Simulation summary

Task: estimate the r2SCAN+rVV10 result for a (101)-oriented TlCdBr3 surface (space group Pnma) (outermost layer Tl, subsurface Br, Tl, Br, Br and Cd, from the bulk band edges).
Answer: surface ionisation energy 5.1 eV

Task: estimate the r²SCAN result for a (100)-oriented GdVO4 surface (space group I4_1/amd).
Answer: surface ionisation energy 7.5 eV

Q: What does r²SCAN give for the (100) surface of Na3AlS3 (space group P21/c) (ending in S over Na, from the bulk band edges)?
A: The surface ionisation energy is 5.4 eV.

Task: estimate the HSE result for a (001)-oriented BiS2 surface (space group C2/m) (outermost layer S, subsurface Bi, from the bulk band edges).
Answer: surface ionisation energy 5.3 eV

Task: estimate the r2SCAN+rVV10 result for a (11-20)-oriented ordered GeTe0.875Se0.125 surface (space group R3m) (outermost layer a half-occupied layer of Ge2Te4, subsurface Ge, from the bulk band edges).
Answer: surface ionisation energy 4.6 eV

Q: What does r²SCAN give for a (100)-oriented triclinic CuWO4 surface (space group P-1) (outermost layer a half-occupied layer of Cu, subsurface 2 O, 2 O, W, W, 2 O, 2 O and 2 Cu, from the bulk band edges)?
A: The surface ionisation energy is 6.8 eV.

Q: What does r2SCAN+U give for a (10-10)-oriented hexagonal K2MnF6 surface (outermost layer a half-occupied layer of K, subsurface F, from the bulk band edges)?
A: The surface ionisation energy is 7.8 eV.

Q: What does HSE give for a (011)-oriented Li2CoSnS4 surface (space group Pc) (outermost layer Li0.5S (out of LiS), subsurface CoS, from the bulk band edges)?
A: The surface ionisation energy is 6.7 eV.